Calculated properties

r2SCAN with the coupling to phonons run on ZrMoGe4 in No. 123 finished: Sommerfeld constant γ from r2SCAN = 6.57 mJ/(mol K²)